Simulation summary

Compound  Symmetry  System  Method  Remark  Result  measured
K2NaOI  Cmcm  -  r²SCAN+rVV10  -  magnetic moment 0.0 Bohr magnetons per atom  -
rhombohedral Zr<sub>2</sub>PPo  R-3m  -  DFT-PBEsol  -  resistivity of a square wire of width 8 nm at 300 K 34.5 μΩ-cm  -
tetragonal BeAuF<sub>4</sub>  I4/mcm  -  r²SCAN+rVV10  -  calculated density 5.67 g/cm^3; formation energy with respect to competing phases 188 meV per atom; E<sub>coh</sub> per atom 3.97 eV/atom  -
hexagonal Y<sub>3</sub>NiAl<sub>3</sub>Ge<sub>2</sub>  P-62m  -  DFT-PBE  -  magnetic moment 0.0 Bohr magnetons per atom  -
tetragonal FeCrWO<sub>6</sub>  P-42<sub>1</sub>m  -  PBE+U  -  calculated density 6.57 g/cm^3  -
defect chalcopyrite zinc aluminum telluride  -  -  r²SCAN+rVV10  -  cell volume per atom 30 A^3/atom  -
half-Heusler VNiSb  -  double counting: fixed, kelvin: 600  PBEsol+DMFT at 600 K with a fixed double counting  -  magnetic-ion share of the DMFT DOS at the gap edge where that share is smaller (0 if gapless or if a wide band sets the gap) 0.0 %  -
3R-molybdenum ditelluride  -  atomically thin sheet, 3-layer  HSE06@PBE  doubtful  surface ionization potential 4.7 eV  MoTe2 (P63/mmc): surface ionisation energy = 4.9 eV ((0001) face, photoemission)